antifluorite Na2Se (space group Fm-3m) | HSE06 | theoretical smallest direct gap: 3.018 eV
ScAu4 (space group I4/m) | r²SCAN | volume: 17.7 Å³ per atom
VFeSb (space group F-43m) | r²SCAN | density: 7.56 g/cm³ | energy above competing phases: 58 meV/atom | cohesive energy: 4.09 eV/atom | states at Fermi level: 0.22 per eV per atom
K2CdGeO4 (space group I-4) | r2SCANh | energy of formation: -1.76 eV per atom
TiGe (space group Pnma) | r²SCAN | density: 6.28 g/cm³ | cohesive energy: 4.91 eV/atom | states at Fermi level: 0.217 per eV per atom [measured: TiGe (orthorhombic, Pmm2): density = 5.86 g/cm³]
ordered In0.5Ga0.5P (space group R-3m) | MACE-MPA-0 (machine-learned potential) | energy of formation: -0.03 eV per atom
AgBSe2 (space group I-42d) | HSEsol | theoretical least direct gap: 2.46 eV | density: 6.21 g/cm³ | energy above competing phases: 20 meV/atom
LuRhPb (space group P-62m), ISPIN = 1 | r²SCAN | density: 12.85 g/cm³ | cohesive energy: 4.90 eV/atom | states at Fermi level: 0.558 per eV per atom
Zr3N4 (space group R-3m) | r²SCAN | electronic permittivity: 9.73
GdHS (space group P6_3/mmc) | r²SCAN | energy of formation: -1.74 eV per atom
NbVCN (space group P3m1) | GGA-PBEsol | density of states within about 0.2 eV of the Fermi level: 0.649 states/eV per atom | mean Fermi velocity: 2.871 10⁵ m/s | shear modulus (Hill average): 176.8 GPa | Young's modulus (Hill average): 446.2 GPa | elastic constant C11: 533.4 GPa | elastic constant C12: 211.1 GPa
Ta (space group Pm-3n) | r²SCAN | energy of formation: 0.02 eV per atom